Simulation summary

We ran r2SCAN+U on orthorhombic TiMnO$_4$ (space group No. 66) and found that its volume is 10.9 Å³ per atom.

When the (111) surface of Pt5ZnAl2 (space group Cmmm) is calculated with r2SCAN, the surface energy is 1.91 J/m².

When a substitutional K impurity at the Ba site (KBa) in monoclinic Ba$_2$Sc$_2$B$_4$O$_{11}$ (space group No. 15) is calculated with r2SCAN with HSE06 band edges (remark: further charges may be stable), the zero phonon line (electron capture at charge 0) is 4.14 eV, the relaxation energy (electron capture at charge 0) is 1.40 eV, the mean phonon energy (electron capture at charge 0) is 85 meV, the lower bound on the Huang Rhys factor (electron capture at charge 0) is 16.5, the classical barrier to nonradiative capture (electron capture at charge 0) is 1.34 eV and the emission peak if radiative (electron capture at charge 0) is 2.74 eV.

When free carriers (electrons) in trigonal InYTeO$_6$ (space group No. 163) is calculated with HSE06 + spin-orbit coupling, the highest power factor over relaxation time (300 K) is 2.6 ×10¹⁰ W/(m K² s), the highest power factor over relaxation time (600 K) is 7.1 ×10¹⁰ W/(m K² s) and the highest power factor over relaxation time (900 K) is 13 ×10¹⁰ W/(m K² s).

We ran r2SCAN on cubic LiNp$_3$O$_{12}$Rb$_4$ (space group #229) and found that its energy of formation is -2.70 eV per atom.

When rhombohedral NbSr$_3$LiO$_6$ (space group No. 167) is calculated with r2SCAN, the mean Bader charge (Li) is 0.91 e, the mean Bader charge (Sr) is 1.59 e, the mean Bader charge (Nb) is 2.79 e and the mean Bader charge (O) is -1.41 e.

When PuHBr2 (space group R3m) is calculated with r2SCAN+rVV10, the energy above hull is 0.0 meV/atom, the cohesive energy is 3.80 eV/atom and the density is 7.16 g/cm³.

When orthorhombic Sc$_4$GeP$_2$ (space group No. 63) is calculated with r2SCAN, the states at the Fermi level is 0.41 per eV per atom.

We ran r2SCAN on rhombohedral Zn$_8$PtCa$_3$ (space group No. 166) and found that its shear modulus is 37.7 GPa, its Young's modulus is 96.5 GPa, its Poisson ratio is 0.28, its density is 6.44 g/cm³, its hydrostatic bulk modulus is 72.3 GPa and its universal anisotropy index is 0.30.

We ran r2SCAN on the (010) surface of HfAu (space group Cmcm) and found that its surface energy is 1.63 J/m².

We ran WC on Ta5VPt2 (space group P-4m2) (no spin) and found that its density of states within about 0.4 eV of the Fermi level is 1.054 states/eV per atom.

We ran r2SCAN+rVV10 shifted to the HSE06 gap on Rb3K3PuBr8 (space group R-3m) and found that its refractive index at long wavelengths is 1.67, its electronic permittivity is 2.78, its refractive index at 589 nm is 1.84, its birefringence at long wavelengths is 0.001, its birefringence at 589 nm is 0.013 and its onset of direct absorption at 1 per μm is 2.05 eV.

We ran r2SCAN on orthorhombic Ga$_2$BaO$_4$ (space group No. 36) (calculated at 600 K) and found that its cubic forces at classical thermal displacements percent of harmonic is 25, its four phonon percent of heat carrying phonons scattering is 16 and its tunnelling percent of conductivity is 34.

When orthorhombic In$_4$Se$_3$ (space group No. 58) is calculated with r2SCAN + spin-orbit coupling (remark: The undoped crystal's own electrons and holes change the coefficient by 10 μV/K or more up to 10¹⁸ per cm³ at 600 K and up to 10¹⁹ at 900 K, and the second set's often at heavier doping and lower temperature too. Those values, of which some even have their sign reversed, hang on the gap, and on giving electrons and holes the same relaxation time. r2SCAN usually makes a gap too narrow. HSE06 gives these bands a gap of 0.59 eV), the undoped Seebeck coefficient (a, 300 K) is -388 μV/K, the undoped Seebeck coefficient (a, 600 K) is -245 μV/K, the undoped Seebeck coefficient (a, 900 K) is -224 μV/K and the undoped Seebeck coefficient (b, 900 K) is -73 μV/K.

When orthorhombic Ag$_3$CuCa$_4$ (space group No. 25) is calculated with r2SCAN, the absorption of a small sphere in water (400 to 700 nm) is 41 μm²/μm³ and the absorption of a small sphere in water (700 to 1350 nm) is 5.9 μm²/μm³.

We ran G₀W₀@r2SCAN on corundum-type In$_2$S$_3$ (start: r²SCAN, carriers: holes) and found that its hole mass by G0W0, in the lightest direction is 0.86 mₑ, its hole mass by G0W0, in the heaviest direction is 1.02 mₑ, its assured density-of-states mass of the holes by G0W0 is 3.09 mₑ, its complexity factor of the holes by G0W0 is 6.3 and its assured complexity factor of the holes by G0W0 is 6.3.

When Er2Ru2O7 (space group Fd-3m) is calculated with r2SCAN, the energy of formation is -2.50 eV per atom.

We ran r2SCAN + spin-orbit coupling on SrRh2(SeO3)4 (space group P2/m) and found that its undoped Seebeck coefficient (900 K) is -285 μV/K.

We ran HSE06 on rhombohedral PtIr$_3$ (space group No. 166) (remark: doubtful: it includes the strain energy of another functional's geometry) and found that its energy of formation is 0.04 eV per atom.

We ran r2SCAN+rVV10 on monoclinic Pb$_3$CdZn$_2$O$_{12}$H$_6$ (space group No. 14) and found that its energy above competing phases is 1 meV/atom.

When tetragonal Cu$_4$Ni$_2$Sr$_3$P$_6$ (space group No. 139) is calculated with r2SCAN, the energy of formation is -0.72 eV per atom.

We ran r2SCAN on hexagonal InCuPr (space group No. 189) and found that its plasma energy (a) is 2.3 eV and its plasma energy (c) is 3.7 eV.

We ran r2SCAN on orthorhombic GaZnAuTi (space group No. 47) and found that its states at Fermi level with spin-orbit coupling is 0.50 per eV per atom.

When orthorhombic CoSbTe (space group No. 31) is calculated with r2SCAN, the volume is 20.9 Å³ per atom.